compound	symmetry	case	theory	remark	result
PrAuSb2	P4/nmm	Pr 3d core electrons, reference: fcc praseodymium, in space group 225	r2SCAN meta-GGA	-	shift in binding energy 0.66 eV; initial-state component of the XPS chemical shift 0.20 eV; final-state contribution to the core-level shift 0.46 eV
Sr2CuCrO3S	P4/nmm	temp. 300 K	r2SCAN meta-GGA	-	lattice contribution to the thermal conductivity 2.3 W/m-K; isotopically pure κph 2.3 W/m-K; lattice thermal conductivity including grain-boundary scattering (100 nm grains) 1.8 W/m-K; lattice component of thermal diffusivity 0.93 mm²/s; heat capacity at constant volume (Cv) 2.43 MJ/(m³ K); mode-heat-capacity-weighted average anharmonic linewidth as a percentage of frequency 6.6
MgInGaSe4	I-4	-	r2SCAN+rVV10 and r2SCAN	signs depend on the cell's orientation	piezoelectric strain tensor component d14 -7.0 pC/N; piezoelectric strain tensor component d15 1.3 pC/N; piezoelectric strain tensor component d31 0.8 pC/N; piezoelectric strain tensor component d36 -10.4 pC/N
R3m GeTe(11-20) on R-3m GeSb2Te4(0001)	-	-	r2SCAN+rVV10 with HSE06 band edges	-	valence band discontinuity ΔEv (positive if higher in the film) -0.0771 eV; conduction band discontinuity ΔEc (positive if higher in the film) 0.401 eV
33R-SiC	-	-	r2SCAN meta-GGA	-	polaron-renormalized electron effective mass 0.55 m0; averaged LO-phonon energy ELO 121 meV
CsRb2BAs2	C2/c	-	r2SCAN+rVV10	-	magnitude of CQ(Rb) 9.63 MHz; maximum rubidium nuclear quadrupole resonance (NQR) frequency 4.88 MHz; B-site Vzz -2.57 ×10²¹ V/m²; ηQ(B) 0.03; magnitude of CQ(B) 2.52 MHz; maximum boron nuclear quadrupole resonance (NQR) frequency 1.26 MHz
SrSbS3	C2/m	-	r2SCAN+rVV10	-	electron DOS mass mde 1.1 m0; effective density of states in the conduction band at 300 K 2.9e+19 cm^-3; energy separation to the next conduction band 0.46 eV; mh 0.20 m0; m*_DOS,h 1.2 m0; effective density of states at the valence band edge at 300 K 3.3e+19 cm^-3
Bi(0001) on WSi-ended W5Si3(110) (W5Si3 structure)	-	-	r2SCAN+rVV10	-	reversible work per unit area to separate the interface into two free surfaces 1.96 J m⁻²; equilibrium contact angle 0 degrees; interface spacing 1.85 Å